Calculated properties

| Compound | Space group | Functional | Compression modulus [GPa] |
|---|---|---|---|
| Cu2In2TeS3 | #5 | PBEsol | 68 |